Ba$_{2}$P$_{2}$TeO$_{9}$ (space group No. 2), Ba vacancy defect, site 2i at 0.37 0.81 0.42 / r2SCAN with HSE06 band edges / emission width at 300 K (electron capture at charge -1) 0.78 eV